Q: What does DFT (r2SCAN) give for Ba7Ta8O24 in I4/mmm?
A: The net magnetic moment is 0.00 μB/atom.

Q: What does r2SCAN+rVV10 give for Sr2BiBr in R-3m?
A: The formation energy is -1.59 eV/atom.

Q: What does PET-OMat-S (machine-learned potential) give for IrAgSn4 in P4/mmm?
A: The highest zone-centre vibration of the computed cell is 154.1 cm⁻¹.

Q: What does r2SCAN+U+rVV10 give for Li2Mn3I8 in R-3m?
A: The mean spins with what they induce (Mn) is 5 μB.